{"formula": "Rb3K5H8", "sg": "R-3m", "xc": "r2SCAN meta-GGA", "nearest-neighbour K–H distance [Å]": 2.85, "nearest-neighbour Rb–H distance [Å]": 2.95}
{"formula": "AcLaCs₂O₄", "sg": "P2/m, #10", "xc": "r2SCAN meta-GGA", "electron effective mass [m₀]": 0.57}
{"formula": "hexagonal LaGa₂ (101̄1) grown on bcc W (110), lattice match 3", "xc": "r²SCAN+rVV10", "ideal work of separation [J m-2]": 3.16, "minimum interfacial distance [Å]": 2.51, "interfacial contact potential [eV]": -1.24}
{"formula": "Cu2ZnO3", "sg": "Pmmn", "xc": "GW (G0W0 from r²SCAN)", "Z(VBM)": 0.68, "QP weight at the CBM": 0.64}
{"formula": "Ti₂Am₂O₅S₂", "sg": "I4/mmm, #139", "xc": "r2SCAN meta-GGA", "lightness in the CIE L*a*b* color space": 53, "CIE 1976 a* coordinate": -2, "CIE b*": 1, "chroma (C*ab)": 2}
{"formula": "Pd₇SbAs₂", "sg": "I4/mmm, #139", "xc": "r2SCAN meta-GGA", "lightness in the CIE L*a*b* color space": 78, "CIE 1976 a* coordinate": 2, "CIE b*": 10, "chroma (C*ab)": 10}
{"formula": "ZnAl2S4", "sg": "I-4", "xc": "r2SCAN meta-GGA", "specific heat at constant volume at 298 K [kJ/(kg K)]": 0.600}
{"formula": "Sn₂InSbO₈", "sg": "C2/m, #12", "xc": "r2SCAN meta-GGA", "ρ_calc [g/cm³]": 6.85, "energy above the convex hull of competing phases [meV/atom]": 1}